Calculated properties

[r2SCAN+rVV10] As4 Sr3 (space group Fdd2), at 300 kelvin: single-grain lattice thermal conductivity κl (a axis, 100 nm grain) = 1.4 W/m-K, b-axis lattice thermal conductivity of a single 100 nm grain = 1.2 W/m-K, c-axis κph within one 100 nm crystallite = 1.3 W/m-K
[r²SCAN] AuSn (space group Cmcm): Drude plasma frequency = 8.81 eV, root-mean-square Fermi velocity = 12.4 ×10⁵ m/s, ρλ = 8.12 ×10⁻¹⁶ Ω m², min. plasma freq. = 7.88 eV, maximum plasma frequency = 9.30 eV, product of resistivity and electron mean free path along the most favourable axis = 7.45 ×10⁻¹⁶ Ω m²
[MACE-MPA-0 (machine-learned potential)] Ti1 V2 W1 (space group Immm), -3% (100) biaxial strain: mean atomic volume = 14.5 Å3/atom
[r2SCAN+rVV10 shifted to the HSE06 gap] Ba6 Bi1 P1 Sb2 (space group P21/c): refractive index in the long-wavelength limit = 2.87, electronic part of the relative permittivity (εel) = 8.21, index of refraction at 589 nm = 3.82, long-wavelength birefringence = 0.093, birefringence (λ = 589 nm) = 0.247, direct absorption edge (α = 1 μm⁻¹) = 1.37 eV
[HSE06] Al1 Ni1 Sn1 (space group F-43m): theoretical electronic band gap = 0.00 eV
[r2SCAN+rVV10] Cd2CP2O6Cl2·5H2O (space group P-1): energy above the convex hull = 144 meV/atom, crystal binding energy relative to isolated atoms = 3.99 eV atom⁻¹, density ρ = 3.03 g cm⁻³
[r2SCAN+rVV10] La2 Ni1 Te1 (space group R-3m): reflection dip wavelength λ_dip = 720 nm, reflectance at the dip = 27 %
[r²SCAN] CaTiO3 (space group R-3c) (remark: has imaginary modes; without LO-TO splitting): highest phonon wavenumber at q = 0 (without LO–TO splitting) = 835 cm-1
[r²SCAN] Au5 Bi2 Ge1 (space group Cm): shortest Au–Ge distance = 2.57 angstrom, shortest Au–Bi distance = 2.98 angstrom
[HSE06] Hg1 Se1 Te2 Zn2 (space group Cm): lowest zone-center optical phonon frequency (negative if imaginary) = 35.32 cm-1
[the RPA on formation and cohesion (on r2SCAN's orbitals)] Al1 Ga3 N4 (space group Pmn21): formation energy E_f at the RPA level = -0.88 eV atom⁻¹, cohesive energy in the random-phase approximation = 4.69 eV atom⁻¹
[HSE06] MgPo (space group F-43m): E_form = -0.79 eV atom⁻¹